Computed values

Calculations on Ba1 O9 Sn3 Sr2 (C2, No. 5) with r²SCAN yield a total magnetic moment of 0.00 μB per formula unit.

Calculations on Co2 Ge1 Ir1 Si2 (Amm2, No. 38) with HSE (remark: doubtful: it relaxed to a cell whose proportions differ from the given one's by over 8%; another spin order may be lower) yield a total magnetic moment of 2.68 μB per formula unit.

Calculations on Ga1 Ge2 Lu3 Mg2 O12 (I41/a, No. 88) with r²SCAN yield a total magnetic moment of 0.00 μB per formula unit.

With r²SCAN, we obtain for Cu1 In2 Li1 Se4 (I-4, No. 82) a total magnetic moment of 0.00 μB per formula unit.